DFT results

compound  symmetry  system  theory  remark  result  expt.
orthorhombic CaLi4Sb4Sr2  Immm  -  r²SCAN  -  density of states at the Fermi level with spin-orbit coupling 0.11 per eV per atom  -
Sr2CuAu2  C2/m  -  r²SCAN  -  unscreened Drude plasma energy 3.45 eV; minimum unscreened plasma energy over polarizations 2.96 eV; lowest plasmon energy ħω_pl 8.04 eV; plasmonic FOM (−Re ε/Im ε) at 633 nm 0.57; solar absorptance of an opaque sample 42 %; daylight transmittance of a 10 nm film 43 %  -
Mg5Rh4Pt  P4/mmm  -  r²SCAN  -  ΔE_f -0.6 eV atom⁻¹  -
monoclinic MoS6V2  C2/m  -  r²SCAN+rVV10  -  bulk modulus 46 GPa  -
C4H12Cl4FeN  Pma2  -  r²SCAN+rVV10  -  magnetic moment 0.0 μB/atom  -
cubic BiO12Pa3Rb4  Im-3m  -  r²SCAN shifted to the HSE06 gap  -  direct optical absorption onset E_onset at 10 μm⁻¹ 3.51 eV; direct-transition absorption coefficient α(589 nm) 0.00 per μm; ideal PCE at 0.5 μm absorber thickness (direct transitions only) 3.5 %  -
monoclinic Cs3PaS6Sn2  C2/m  -  r²SCAN with spin–orbit coupling  -  energy separation of the spin-split valence bands 0.00 meV; k-linear spin-splitting coefficient of the valence band 0.00 eV Å; spin splitting Δ_CB 0.00 meV; conduction band spin splitting parameter α_c 0.00 eV Å  -
trigonal ordered CaAs0.5P0.5  P3m1  -  r²SCAN+rVV10 shifted to the HSE06 gap  -  calculated E_onset − E_g 1.68 eV; direct optical absorption onset E_onset at 10 μm⁻¹ 2.37 eV; direct-transition absorption coefficient α(589 nm) 0.56 per μm; ideal PCE at 0.5 μm absorber thickness (direct transitions only) 2.9 %  -
orthorhombic PSb2Sc3  Fddd  -  r²SCAN  -  Sc 3d contribution to N(E_F) in states per eV per Sc atom 0.19; Sb 5s contribution to N(E_F) in states per eV per Sb atom 0.001; Sb 5p contribution to N(E_F) in states per eV per Sb atom 0.11; P 3p contribution to N(E_F) in states per eV per P atom 0.048  -
rhombohedral ClSb2Te  R-3m  -  r²SCAN+rVV10  -  V/N 32 Å³/atom  -
Na3CeSb2Te6  C2/m  -  r²SCAN+rVV10  -  magnetic moment 0.0 μB/atom  -
monoclinic Cl6RuTl  C2/c  -  r²SCAN+rVV10  -  electron effective mass m* 2.90 m0  -
α-NaFeO2-type HfN2Sr  -  Eu-on-Sr substitution  r²SCAN with HSE06 band edges  -  (+1/0) defect level above the top of the valence band 0.89 eV; donor ionization energy (+1/0) 0.30 eV  -
tetragonal CsFI2  P4/mmm  (210) slab  r²SCAN+rVV10  -  surface energy σ 0.2 J/m2  -
Al0.5B0.45Zr0.05O1.53 glass  -  -  r²SCAN+rVV10  a learned potential made the glass  ⟨Z*⟩ of Al 2.82 e; ⟨Z*⟩ of B 2.24 e; ⟨Z*⟩ of O -1.73 e; ⟨Z*⟩ of Zr 4.49 e  -
tetragonal As2BaCa2OSr  I4mm  -  HSE06  -  ΔE_f -1.9 eV atom⁻¹  -
chrysoberyl (Al2BeO4)  -  on the r2SCAN structure  RPA  -  bulk modulus 239 GPa  bulk modulus 242 GPa (chrysoberyl, single crystal, isothermal, pressure derivative assumed 4, static compression)
triclinic BO3S3Y3  P-1  -  r²SCAN  -  elastic constant C45 3.6 GPa; elastic constant C46 1.5 GPa; elastic constant C56 -1.7 GPa  -
TlSe-type In0.5Ga0.5Te  -  -  r²SCAN with spin–orbit coupling  The undoped crystal's own electrons and holes change the coefficient by 10 μV/K or more up to 10²⁰ per cm³ at 300 K, up to 10²⁰ at 600 K and up to 10²⁰ at 900 K, and the second set's often at heavier doping and lower temperature too. Those values, of which some even have their sign reversed, hang on the overlap, and on giving electrons and holes the same relaxation time. r2SCAN can close a real gap. HSE06 gives these bands a gap of 0.05 eV  undoped thermopower S at 300 K with relaxation time inversely proportional to the DOS 18 μV/K; undoped thermopower S at 600 K with relaxation time inversely proportional to the DOS 15 μV/K; undoped thermopower S at 900 K with relaxation time inversely proportional to the DOS 8 μV/K  -
cubic gadolinium oxide (110) deposited on tetragonal magnesium fluoride (100)  -  -  r²SCAN+rVV10 with HSE06 band edges  4f levels left out  valence band discontinuity ΔE_v (positive if higher in Gd2O3) 3.83 eV; conduction band discontinuity ΔE_c (positive if higher in Gd2O3) -0.406 eV  -
rhombohedral Cu3SeTe3V  R3m  -  HSE06  -  calculated smallest direct gap 1.47 eV; bandgap calculated with spin–orbit coupling (SOC) 1.04 eV; calculated SOC-corrected minimum direct gap 1.47 eV  -
monoclinic MnSe3Zr  P21/m  at 600 K  r²SCAN+rVV10  -  force from third-order IFCs as % of that from second-order IFCs at classical thermal displacements 28; 4ph percentage of the scattering rate of heat-carrying modes 23; Wigner coherence term as a percentage of total κ_L 27  -
trigonal AgS2Sc  P-3m1  -  r²SCAN  -  specific heat at constant volume at 298 K 0.426 J g⁻¹ K⁻¹  -
tetragonal B2Mo3  P4/mbm  -  r²SCAN  -  plasma energy ħω_p 5.75 eV; rms band velocity at the Fermi level 5.59 ×10⁵ m/s; ρλ 8.96 ×10⁻¹⁶ Ω m²; plasma frequency along the direction where it is lowest 5.11 eV; largest intraband plasma frequency 6.04 eV; resistivity–mean free path product along the best axis 8.41 ×10⁻¹⁶ Ω m²  -